BEEF-vdW run on celestine (SrSO4) in Pnma, no. 62 finished: unit cell volume (Z = 4) = 328.1 Å³
DFT (r2SCAN) run on Pd2CuF6 in P42/mnm, no. 136 finished: unit cell volume (18 atoms) = 234.0 Å³